First-principles data

Ti4W6O25 (Cmc21) | r²SCAN+U | unit-cell volume 2380 Å³ | number of formula units Z 4
In₂Ga₂P₃As (Amm2) | vdW-DF-cx | volume of the conventional unit cell 385.7 Å³ | number of formula units Z 2